DFT results

tetragonal IrLaSr2Ba (P4/mmm) was studied in DFT-r2SCAN, where its volume of the conventional unit cell (5 atoms) equals 212.0 Å³.

trigonal ordered InSe0.75S0.25 (P3m1) was studied in r2SCAN+D3(BJ), where its volume of the conventional unit cell (8 atoms) equals 230.8 Å³ and its volume per atom equals 28.85 Å³.

Within PBE0-1/3, orthorhombic IrSbTe (Pmn2_1) is found to have a volume of the conventional unit cell (6 atoms) of 135.1 Å³.

rhombohedral Ag2PdLa (R3m) was studied in AM05, where its volume of the conventional unit cell (hexagonal axes, Z = 3) equals 259.1 Å³.